Simulation summary

* hP12-tungsten diboride (P6<sub>3</sub>/mmc), single germanium impurity atom: r2SCAN meta-GGA (remark: it replaces B) enthalpy of solution at saturation 2.83 eV, change in volume on solute incorporation 9.3 Å³ per solute atom
* Zr<sub>5</sub>Sb<sub>3</sub>S (P6<sub>3</sub>/mcm), single aluminum impurity atom: r2SCAN meta-GGA (remark: it replaces Sb) enthalpy of solution at saturation 0.01 eV, change in volume on solute incorporation -3.8 Å³ per solute atom
* hafnium indium carbide MAX phase (P6<sub>3</sub>/mmc), single copper impurity atom: r2SCAN meta-GGA (remark: it replaces In) enthalpy of solution at saturation 1.16 eV, change in volume on solute incorporation -3.7 Å³ per solute atom
* CrB-type tantalum monoboride, single zinc impurity atom: r2SCAN meta-GGA (remark: it replaces B) enthalpy of solution at saturation 1.58 eV, change in volume on solute incorporation 8.8 Å³ per solute atom
* copper germanium telluride (Cu<sub>2</sub>GeTe<sub>3</sub>) (Imm2), single antimony impurity atom: r2SCAN+rVV10 (remark: it replaces Te) enthalpy of solution at saturation 0.24 eV, change in volume on solute incorporation -3.4 Å³ per solute atom